Calculated properties

| compound | space group | case | method | remark | result | experimental value |
|---|---|---|---|---|---|---|
| Co2AlSi | P4/mmm | - | DFT-r2SCAN | - | reflectance at 450 nm 44 %; reflectance at 550 nm 39 %; reflectance at 633 nm 35 %; reflectance at 650 nm 34 % | - |
| SrAuO2 | C2/m | - | PBE0 | - | calculated energy band gap 3.78 eV | - |
| Ba2YGaS5 | Cmc21 | - | r2SCAN with spin–orbit coupling | - | spin-orbit-induced spin splitting in the valence band 0.00 meV; conduction band spin-splitting energy 0.00 meV | - |
| Na4TlY3O8 | R-3m | - | r2SCAN shifted to the HSE06 gap | - | direct absorption onset at α = 1 μm⁻¹ 3.30 eV; calculated absorption onset energy minus bandgap 0.32 eV; direct absorption onset at α = 10 μm⁻¹ 4.01 eV; α_direct at λ = 589 nm 0.00 per μm; photovoltaic efficiency limit of a 0.5 μm film from direct optical transitions 2.1 % | - |
| Sc6Pt5Ag | Immm | - | DFT-r2SCAN | - | G 37.8 GPa; Young's modulus 104 GPa; Poisson ratio (ν) 0.38; density ρ 10.4 g/cm^3; bulk modulus of elasticity 139 GPa; universal elastic anisotropy (AU) 0.71 | - |
| BaY2PdO5 | P4/mbm | at 300 K | DFT-r2SCAN | - | third-order anharmonic force in classically sampled thermal configurations as a percent of the harmonic force 15; percentage of the inverse lifetime of heat-carrying phonons due to four-phonon collisions 10; off-diagonal contribution to lattice thermal conductivity in percent 16 | - |
| FeAl2O4 | Fd-3m | - | rev-vdW-DF2 | - | bulk modulus 192 GPa | bulk modulus 210.3 GPa (hercinite, adiabatic) |
| yttrium tritelluride (YTe3) | Cmcm | - | DFT-r2SCAN | - | heat of formation -1.06 eV atom⁻¹ | - |
| BaSnNb2O8 | C2/m | (100) surface plane, 4.5 Å film | DFT-PBEsol | - | surface energy per unit area 1.43 J/m^2 | - |
| germania (GeO2) | P-62c | (10-10) surface plane | DFT-r2SCAN | - | surface energy per unit area 0.78 J/m^2 | - |
| RbKBa5MgFe4W2O19 | P63mc | - | DFT-r2SCAN | - | bulk modulus 108 GPa | - |
| PbCdSn2S4 | P2/m | - | DFT-r2SCAN | without LO-TO splitting | highest phonon wavenumber at q = 0 (without LO–TO splitting) 248 1/cm | - |